r²SCAN run on fluorite-type SnO2 [Fm-3m, cubic] finished: total energy with respect to the Cc structure = -194.7 meV per atom